MACE-MPA-0 (machine-learned potential) run on LaKO2 (space group #194) finished: unit-cell volume = 153.3 Å³, number of formula units Z = 2, volume per atom = 19.16 Å³
HSEsol run on Tl2GeO3 (space group #2) finished: conventional cell volume = 453.4 Å³, number of atoms in the cell = 24
r2SCAN run on Sr4F9 (space group #139) finished: volume of the unit cell (Z = 2) = 394.7 Å³, volume per atom = 15.18 Å³
PBEsol run on Al6Ag2NiCo (space group #38) finished: unit cell volume (20 atoms) = 283.5 Å³, volume per atom = 14.18 Å³
PET-OMAD-S (machine-learned potential) run on LiNa3F4 (space group #221) finished: volume of the conventional unit cell = 93.15 Å³, number of formula units Z = 1
r2SCAN run on Sc2GaSb (space group Cmcm) finished: unit cell volume (16 atoms) = 365.4 Å³, volume per atom = 22.84 Å³
PBEsol run on HfTiO4 (space group I41/a) finished: unit cell volume = 250.3 Å³, number of atoms in the cell = 24, volume per atom = 10.43 Å³
r2SCAN run on V4Pd5Pt3 (space group C2) finished: conventional cell volume = 342.4 Å³, number of atoms in the cell = 24
r2SCAN+D3(BJ)-ATM run on Sn2ZrHfS8 (space group #119) finished: unit cell volume = 563.2 Å³, number of formula units Z = 2, volume per atom = 23.47 Å³
r2SCAN+D3(BJ)-ATM run on La6As3P (space group #8) finished: unit cell volume = 662.6 Å³, number of formula units Z = 2
r2SCAN+D4 run on As4S4 (space group #15) finished: conventional cell volume (32 atoms) = 813.1 Å³
SevenNet-0+D3(BJ) (machine-learned potential) run on Ga4TeSeS2 (space group P3m1) finished: cell volume V = 192.8 Å³, number of atoms in the cell = 8
r2SCAN+U+rVV10 run on NiWO4 (space group P2/c) finished: unit cell volume = 127.3 Å³, number of formula units Z = 2
r2SCAN+SOC run on cotunnite (PbCl2) (space group Pnma) finished: unit-cell volume = 321.8 Å³, number of formula units Z = 4
CHGNet 0.3.0 (machine-learned potential) run on chalcopyrite MgSiP2 finished: conventional cell volume (16 atoms) = 336.6 Å³
HSE06 run on PbNiF6 (space group #148) finished: unit cell volume (hexagonal axes) = 344.3 Å³, number of formula units Z = 3
r2SCAN+rVV10 run on SnCdTeO6 (space group #149) finished: unit cell volume (Z = 1) = 114.8 Å³
SevenNet-0 (machine-learned potential) run on cubic NbBaO3 finished: unit-cell volume = 71.73 Å³, number of formula units Z = 1, volume per atom = 14.35 Å³
r2SCAN+D4 run on BiCuNa2 (space group #63) finished: unit cell volume = 403.5 Å³, number of formula units Z = 4
WC run on L10 NiFe (space group P4/mmm) finished: cell volume (Z = 1) = 21.79 Å³
HSE06 run on Rh3Nb2Ta (space group #123) finished: cell volume V (6 atoms) = 92.67 Å³, volume per atom = 15.45 Å³
r2SCAN run on ZnCdNa2F6 (space group #146) finished: unit-cell volume (hexagonal axes) = 396.3 Å³, number of atoms in the cell = 30, volume per atom = 13.21 Å³
r2SCAN+rVV10 run on Pb3NaCl7 (space group #63) finished: volume of the unit cell (44 atoms) = 1268 Å³
MACE-MPA-0 (machine-learned potential) run on Fe6Ga2C (space group P4/mmm) finished: unit cell volume = 102.1 Å³, number of formula units Z = 1
rev-vdW-DF2 run on SnZnSCl2 (space group #63) finished: unit cell volume (20 atoms) = 449.4 Å³
HSE06+D3 run on ilmenite-type MgGeO3 (space group R-3) finished: unit-cell volume (hexagonal axes) = 283.5 Å³, number of atoms in the cell = 30
LDA run on La2Ba2O2Se3 (space group #12) finished: cell volume V = 467.5 Å³, number of formula units Z = 2, volume per atom = 25.97 Å³
r2SCAN run on IrY3O7 (space group #63) finished: unit cell volume = 560.3 Å³, number of atoms in the cell = 44, volume per atom = 12.73 Å³
MACE-MPA-0 (machine-learned potential) run on AlPd6Y2 (space group #12) finished: unit cell volume = 329.6 Å³, number of formula units Z = 2, volume per atom = 18.31 Å³
r2SCAN run on A-type Eu2O3 (space group P-3m1) finished: cell volume V = 71.70 Å³, number of atoms in the cell = 5, volume per atom = 14.34 Å³
PET-MAD-S 1.6 (machine-learned potential) run on AlCuCa (space group #129) finished: volume of the conventional unit cell = 126.3 Å³, number of formula units Z = 2
r2SCAN+U run on CrFe3Li4O8 (space group #12) finished: cell volume V (Z = 2) = 288.6 Å³